DFT results

With r2SCAN, we obtain for LaRuZn intermetallic [P21/c, monoclinic] an unscreened Drude plasma energy of 2.17 eV, a minimum unscreened ħω_p over polarizations of 1.94 eV, a lowest bulk plasmon energy of 12.65 eV, a percentage of solar radiation absorbed by an opaque slab of 42 %, a fraction of daylight transmitted by a 10-nm-thick film of 19 % and a spectral width of the indefinite-permittivity range of 0.00 eV. With r2SCAN, we obtain for AgSe3 [I4/mmm] an interband contribution to ε_2 at 0.5 eV of 135, an interband contribution to ε_2 at 0.75 eV of 67, an interband contribution to ε_2 at 1 eV of 24, an interband contribution to ε_2 at 1.25 eV of 12, an interband contribution to ε_2 at 1.5 eV of 6.7 and an interband contribution to ε_2 at 2 eV of 3.2. Calculations on strontium tantalum oxide (Sr2Ta2O7) [Fd-3m, cubic] with r2SCAN yield a Fröhlich α (electrons) of 2.69, a polaron binding energy for electrons of 205 meV, a polaron mass for electrons of 1.4 m0, a hole Fröhlich coupling constant of 3.89, an E_b (hole polaron) of 302 meV and a h⁺ polaron eff. mass of 4.7 m0. Calculations on thallium manganese tin telluride (Tl2MnSnTe4) [I-42m, tetragonal] with r2SCAN+rVV10 yield a formation energy from the elements of -0.39 eV/atom. Calculations on SrCaAg2O4 [C2/m] with r2SCAN yield a formation energy from the elements of -1.71 eV/atom. With r2SCAN, we obtain for Ca3Pd4Sn2 intermetallic [C2/m, monoclinic] a CIE L* of 78, an a* of 3, a CIELAB b* of 13 and a C* value in CIELAB color space of 13. With r2SCAN, we obtain for lanthanum copper oxide (La3CuO) [Pnma, orthorhombic] a N(E_F) of 0.63 per eV per atom. With r2SCAN+rVV10 with HSE06 band edges, we obtain for Fd-3m Co3O4(110) on R-3m SrCN2(01-12) a valence band offset of Co3O4 with respect to SrCN2 of -0.49 eV and a conduction band offset of Co3O4 with respect to SrCN2 of -1.70 eV.